Calculated properties

| formula | space group | theory | result |
|---|---|---|---|
| carobbiite (FK) | - | DFT-PBE | volume of the conventional unit cell (Z = 4) 159.3 Å³; volume per atom 19.92 Å³ |
| NaAu3Zr2O6 | C2/m | DFT-r2SCAN | volume of the conventional unit cell (Z = 2) 356.2 Å³; volume per atom 14.84 Å³ |
| Ni3O4Zn | I4/mmm, tetragonal | DFT-HSE06 | volume of the conventional unit cell (Z = 2) 148.2 Å³ |
| O3Rb2Sn2 | I2_13, cubic | DFT-r2SCAN | volume of the conventional unit cell (28 atoms) 651.8 Å³ |
| ordered InAs0.8Sb0.2 | R3m, rhombohedral | DFT-r2SCAN | volume of the conventional unit cell (hexagonal axes, 30 atoms) 894.6 Å³; volume per atom 29.82 Å³ |
| Be2IrRh | Fm-3m, cubic | DFT-r2SCAN | volume of the conventional unit cell (16 atoms) 170.9 Å³ |
| AgN2O6 | C2/c, monoclinic | r2SCAN+D4 | volume of the conventional unit cell (36 atoms) 499.0 Å³ |
| HT-clinoenstatite MgO3Si | - | rigid-ion Morse (force field) | volume of the conventional unit cell 441.7 Å³; number of atoms in the cell 40 |
| AgMgP | F-43m, cubic | DFT-r2SCAN | volume of the conventional unit cell 227.3 Å³; number of formula units Z 4; volume per atom 18.94 Å³ |
| Rb2YPuTe4 | P2/m | r2SCAN+rVV10 | volume of the conventional unit cell 301.5 Å³; number of atoms in the cell 8 |
| C22H28MnN4O6 | P-1 | r2SCAN+rVV10 | volume of the conventional unit cell (61 atoms) 529.5 Å³; volume per atom 8.680 Å³ |
| orthorhombic Sb2Se3 | - | r2SCAN+rVV10 | volume of the conventional unit cell 555.7 Å³; number of atoms in the cell 20; volume per atom 27.79 Å³ |
| C5Si4Ti | I-4, tetragonal | GFN1-xTB (tight binding) | volume of the conventional unit cell 226.7 Å³; number of formula units Z 2 |
| AgAs2MnO7 | P2_1/c, monoclinic | r2SCAN+U | volume of the conventional unit cell (44 atoms) 572.4 Å³ |
| D022 Al3V | - | DFT-PBE | volume of the conventional unit cell 118.0 Å³; number of formula units Z 2 |
| ordered Mg0.6Zn0.4O | I4/mmm, tetragonal | rigid-ion Morse (force field) | volume of the conventional unit cell (20 atoms) 186.8 Å³ |